DFT results

compound	space group	theory	remark	total spin moment [μB per formula unit]
iron dichloride	R-3m, #166	rev-vdW-DF2	other calculations of this phase find no net moment	4.00